Computed values

## tetragonal FeF$_{3}$ (ferric fluoride) (I$\bar{4}$, tetragonal)
r²SCAN+U results
net magnetic moment: 0.00 μB/formula unit

## CoCu (P-6m2)
DFT (PBE) results
net moment per formula unit: 1.66 μB

## Y5Ga2O2 (Imma)
DFT (r2SCAN) results
net moment per formula unit: 0.00 μB

## orthorhombic LaNi$_{3}$Ge$_{2}$ (Imma, orthorhombic)
DFT (r2SCAN) results
magnetic moment: 0.00 μB/formula unit

## spinel cadmium dichromium tetraoxide
r²SCAN+rVV10 results
net moment per formula unit: 0.00 μB

## tetragonal Sr$_{4}$MoWCr$_{2}$O$_{12}$ (I4/mmm, tetragonal)
HSEsol results
remark: not the ground state; doubtful
total spin moment: 4.89 μB/formula unit

## trigonal TlCoBiCl$_{6}$ (P312, trigonal)
DFT (PBEsol) results
total magnetic moment per formula unit: 3.00 μB

## monoclinic C$_{16}$H$_{24}$Cl$_{4}$CuN$_{2}$ (C2, monoclinic)
PBEsol+SOC results
total spin moment per formula unit: 0.99 μB

## monoclinic Cs$_{3}$NaPd$_{2}$C$_{4}$ (Cm, monoclinic)
DFT (r2SCAN) results
total spin moment: 0.00 μB/formula unit

## monoclinic Co$_{2}$Ag$_{2}$Cu (C2/m, monoclinic)
DFT (r2SCAN) results
remark: another spin order may be lower
total magnetic moment: 3.74 μB/formula unit

## BaAl2Si2O8 (P21/c)
DFT (r2SCAN) results
magnetic moment per formula unit: 0.00 μB

## monoclinic MnFe$_{2}$Ni$_{8}$ (C2/m, monoclinic)
TM results
remark: another spin order may be lower
magnetic moment: 13.82 μB/formula unit

## cubic Sr$_{4}$Bi$_{3}$I (Pm$\bar{3}$m, cubic)
r²SCAN+rVV10 results
total moment μ$_{tot}$: 0.00 μB per formula unit

## orthorhombic CaLaCoN$_{2}$ (Pnma, orthorhombic)
DFT (r2SCAN) results
magnetic moment per formula unit: 0.00 μB

## monoclinic Li$_{2}$VO$_{3}$ (Cc, monoclinic)
DFT (PBEsol) results
magnetic moment per formula unit: 1.00 μB

## orthorhombic BaGeO$_{3}$ (barium metagermanate) (Cmcm, orthorhombic)
hybrid DFT (HSE06) results
magnetic moment: 0.00 μB/formula unit

## trigonal Tl$_{3}$Mg$_{2}$CoF$_{9}$ (P$\bar{3}$m1, trigonal)
r²SCAN+U results
magnetic moment: 0.00 μB/formula unit

## tetragonal TaVSe$_{5}$ (I4mm, tetragonal)
PW91 results
remark: another spin order may be lower
net magnetic moment: 0.91 μB per formula unit

## HfRu2Se6 (P63/mcm)
r²SCAN+rVV10 results
magnetic moment: 0.00 μB/formula unit

## tetragonal YGa$_{3}$O$_{6}$ (P4$_{2}$/nmc, tetragonal)
DFT (r2SCAN) results
magnetic moment: 0.00 μB per formula unit

## rhombohedral CoAgCu$_{2}$ (R3m, rhombohedral)
hybrid DFT (HSE06) results
remark: another spin order may be lower
total magnetic moment: 1.97 μB per formula unit

## K2NaUF6 (Fm-3m)
hybrid DFT (HSE06) results
remark: another spin order may be lower
total magnetic moment: 2.96 μB per formula unit

## hexagonal EuZr$_{4}$S$_{5}$ (P$\bar{6}$m2, hexagonal)
DFT (r2SCAN) results
remark: the magnetic order is undecided
net magnetic moment: 7.07 μB per formula unit

## cubic NbMn$_{4}$In (F$\bar{4}$3m, cubic)
DFT (PBEsol) results
remark: other calculations of this phase find no net moment
total moment μ$_{tot}$: 3.05 μB per formula unit